First-principles data

[r2SCAN+rVV10] TaRu(101)/Cu(110) interface, fit 2: work of separation = 3.83 J/m², shortest distance across = 2.51 Å, contact potential = 0.0895 eV
[r2SCAN+rVV10] Cu2ZnSiS4(010)/AuI(001) interface: work of separation = 0.22 J/m², shortest distance across = 3.45 Å, interface dipole = 0.10 eV
[r2SCAN+rVV10] RuAl(110) on top of YF3(010) (remark: this method failed a lab check: a work of adhesion's change between two substrates): work of separation = 0.50 J/m², work of adhesion (at most twice the metal's surface energy) = 0.50 J/m², contact angle = 144 degrees
[r2SCAN+rVV10] CuTe(001)/RbHgF3(100) interface (remark: this method failed a lab check: work of separation): work of separation = 0.47 J/m²
[r2SCAN+rVV10] Zr5Al3C(10-10)/Ca3SnO(110) interface (remark: this method failed a lab check: work of separation): work of separation = 1.36 J/m²
[r2SCAN+rVV10] Re(0001)/NdAlO3(10-14) interface, fit 3 (remark: this method failed a lab check: work of separation): work of separation = 1.53 J/m²
[r2SCAN+rVV10] OsP2(010)/InBO3(10-14) interface: work of separation = 1.07 J/m², shortest distance across = 2.15 Å, interface dipole = -0.75 eV
[r2SCAN+rVV10] Pnma NiSi(001) on Pm-3m LaMg(110): work of separation = 2.87 J/m², shortest distance across = 2.64 Å, contact potential = 1.27 eV
[r2SCAN+rVV10] BaNiF6(11-20)/monoclinic ZrO2(11-1) interface: work of separation = 0.80 J/m², shortest distance across = 2.24 Å, interface dipole = 0.10 eV
[r2SCAN+rVV10] Cmc21 Mg2PN3(100) on F-43m GaSb(110): work of separation = 0.37 J/m², shortest distance across = 2.95 Å, interface dipole = -0.43 eV
[r2SCAN+rVV10] Al(100)/InGaN2(100) [wurtzite (11-20)] interface (remark: this method failed a lab check: work of separation): work of separation = 2.42 J/m²
[r2SCAN+rVV10] bilayer TaFeSe3 (remark: this method failed a lab check: work of separation): work of separation = 0.315 J/m²